## 3R-NbS2 [R3m]
optB86b-vdW results
volume of the unit cell (hexagonal axes, Z = 3): 172.8 Å³
volume per atom: 19.20 Å³

## Mg2TaO4 [P1]
DFT (r2SCAN) results
volume of the unit cell (42 atoms): 474.2 Å³

## AgMnInTe3 [Cm, #8]
DFT (r2SCAN) results
volume of the unit cell: 398.0 Å³
number of formula units Z: 2

## LiRhSe2 [P-3m1]
PET-OMat-S (machine-learned potential) results
volume of the unit cell (4 atoms): 73.11 Å³